Simulation summary

BiZr2 in C2/m, no. 12
functional: r2SCAN
average atomic basin volume of zirconium from Bader analysis: 20.6 Å3
average atomic basin volume of bismuth from Bader analysis: 31.9 Å3

Ac2Ni3O9 in I23, no. 197
functional: HSE06
calculated minimum direct band gap: 2.33 eV

TaW in Cmme, no. 67
functional: r2SCAN
formation energy from the elements: -0.04 eV/atom

amorphous Fe0.72Nb0.11Si0.09B0.08
functional: r2SCAN
remark: a learned potential made the glass
harmonic cV at 500 K: 0.447 kJ/(kg K)
harmonic cV at 600 K: 0.453 kJ/(kg K)

diamond cubic Si in Fd-3m, Sn on Si's site next to interstitial Fe
functional: HSE06
total magnetization for charge state q = +1: 3 μB
total magnetization for charge state q = 0: 2 μB

thenardite-type Cd2O4Si
functional: r2SCAN
vibrational free energy F_vib at T = 50 K: 70 meV/atom
vibrational free energy F_vib at T = 100 K: 68 meV/atom
vibrational free energy F_vib at T = 200 K: 57 meV/atom
vibrational free energy F_vib at T = 298 K: 39 meV/atom
vibrational free energy F_vib at T = 600 K: -53 meV/atom
vibrational free energy F_vib at T = 1000 K: -230 meV/atom

AlBrCa2O3 in P4/nmm, no. 129
functional: HSE06
calculated band gap: 5.69 eV

monoclinic BiVO4(010) contacted by orthorhombic Ni2Ge(100)
functional: r2SCAN+rVV10 with HSE06 band edges
remark: this method failed a lab check: a barrier's change between two metals on one substrate
Schottky barrier to the valence band: 2.81 eV

Cd2CuGaSe4 in I-42m, no. 121, temperature: 300 K
functional: r2SCAN+rVV10
lattice thermal conductivity κL in the a direction: 3.9 W/m-K
κph ∥ b: 3.9 W/m-K
κ_lat (c axis): 3.3 W/m-K

Fe3Ge2Pb in P-6m2, no. 187
functional: r2SCAN+rVV10
volume per atom: 16.6 Å^3/atom

tetragonal ZnSnAs2(100) with a cubic Ge(100) overlayer, coincidence cell 3
functional: r2SCAN+rVV10
remark: this method missed its lab check
valence-band offset (Ge minus ZnSnAs2): 0.12 eV
conduction-band offset (Ge minus ZnSnAs2): 0.21 eV

FrS5SiTa in P-1, no. 2
functional: r2SCAN+rVV10
mh at 10° to [001]: 0.57 m_0
effective mass of holes at 9° to the a-axis: 3.2 m_0
hole mass 3° off the (010) normal: 11 m_0

Pd4Te in Fdd2
functional: r2SCAN
magnetic moment: 0.00 μ_B/atom

AmO12Re3 in P6_3/m, no. 176
functional: r2SCAN
Vzz(Re): -3.78 ×10²¹ V/m²
EFG asymmetry parameter η at the Re site: 0.25
magnitude of the Re quadrupole coupling constant: 177 MHz
frequency of the uppermost Re NQR line: 52.6 MHz

MgO6OsPb in P312, no. 149
functional: r2SCAN
ratio of absorption cross-section to particle volume for a small sphere suspended in water at wavelengths of 400 to 700 nm: 17 μm²/μm³
ratio of absorption cross-section to particle volume for a small sphere suspended in water at wavelengths of 700 to 1350 nm: 7.6 μm²/μm³

Co2MnSb2Ta in I-42d, no. 122
functional: r2SCAN
magnetic moment: 0.67 μ_B/atom

Al4Ge2La3 in C2/m, no. 12
functional: r2SCAN
wavelength of the dip in reflectivity: 480 nm
reflectivity at the bottom of the spectral dip: 43 %

GaPtZr4 in I422, no. 97
functional: HSE06
remark: without LO-TO splitting
highest Γ-point phonon frequency: 237 cm^-1

MAX-phase AlNTi2
functional: optB86b-vdW
stiffness matrix element C33: 294 GPa
stiffness matrix element C44: 130 GPa
stiffness matrix element C66: 124 GPa

GeO8P2Sn in C2/m, no. 12
functional: r2SCAN
Vzz(P): -2.99 ×10²¹ V/m²
EFG asymmetry parameter η at the P site: 0.02

PRuZr in P31m, no. 157, neutral Zr vacancy, 27-site supercell
functional: rev-vdW-DF2
electronic DOS in a window of about ±0.4 eV centered on the Fermi energy: 0.487 states/eV per atom

Rb2TcH9 in P-62m
functional: r2SCAN
effective mass of electrons in the (001) plane: 9.9 m_0
c-axis electron effective mass: 1.4 m_0

AgAu5Zn3 in P63/mcm
functional: r2SCAN
volume per atom: 16.4 Å^3/atom

Ag2CdGeTeSe3 in Cm
functional: r2SCAN + SOC
remark: The undoped crystal's own electrons and holes change the coefficient by 10 μV/K or more up to 10¹⁸ per cm³ at 300 K, up to 10¹⁹ at 600 K and up to 10²⁰ at 900 K, and the second set's often at heavier doping and lower temperature too. Those values, of which some even have their sign reversed, hang on the gap, and on giving electrons and holes the same relaxation time. r2SCAN usually makes a gap too narrow. HSE06 gives these bands a gap of 0.65 eV
undoped Seebeck coefficient along the best-conducting direction at 300 K: -81 μV K⁻¹
undoped Seebeck coefficient along the best-conducting direction at 600 K: -23 μV K⁻¹
undoped Seebeck coefficient along the best-conducting direction at 900 K: 1 μV K⁻¹
Seebeck coeff. (intrinsic, 2nd most conductive direction, 300 K): -305 μV K⁻¹
Seebeck coeff. (intrinsic, 2nd most conductive direction, 600 K): -181 μV K⁻¹
Seebeck coeff. (intrinsic, 2nd most conductive direction, 900 K): -129 μV K⁻¹